Compound & Space group & Functional & Result \\
\hline
orthorhombic lithium neptunium oxide Li$_3$NpO$_4$ & Fmmm, No. 69 & GGA-PBEsol & cell volume (Z = 8) 659.8 Å³ \\
(SeO2)(Cl2)2 & Fdd2 & r2SCAN+D4 & cell volume (56 atoms) 1339 Å³ \\
Ti4Al2CN & P-3m1 & PET-OMAD-S (machine-learned potential) & cell volume (8 atoms) 105.9 Å³; volume per atom 13.24 Å³ \\
rhombohedral Hg$_2$TeS & R-3m, No. 166 & GGA-PBEsol & cell volume (hexagonal axes) 285.2 Å³; number of atoms in the cell 12; volume per atom 23.77 Å³ \\
B2 caesium fluoride & - & r²SCAN & cell volume (Z = 1) 47.92 Å³; volume per atom 23.96 Å³ \\
trigonal Hf$_2$TaC$_2$N & P-3m1, No. 164 & MACE-MPA-0 (machine-learned potential) & cell volume (Z = 1) 70.10 Å³; volume per atom 11.68 Å³ \\
tetragonal Cu$_4$PAs & P4mm, No. 99 & MACE-MPA-0 (machine-learned potential) & cell volume 82.97 Å³; number of formula units Z 1; volume per atom 13.83 Å³ \\
tetragonal actinium protactinium sulfide AcPaS$_4$ & P4/mmm, No. 123 & r2SCAN+rVV10 & cell volume 149.6 Å³; number of formula units Z 1 \\
trigonal LiGeP & P3m1, No. 156 & r²SCAN & cell volume 56.90 Å³; number of atoms in the cell 3 \\
Fe6C3N2 & R-3m & HSE & cell volume (hexagonal axes, 33 atoms) 289.9 Å³ \\
Ca2MgO3 & P-3m1 & PBEsol+D3(BJ) & cell volume 71.49 Å³; number of atoms in the cell 6 \\
hexagonal Sc$_2$GeTe & P6$_3$/mmc, No. 194 & vdW-DF3-opt2 & cell volume (8 atoms) 182.6 Å³; volume per atom 22.83 Å³ \\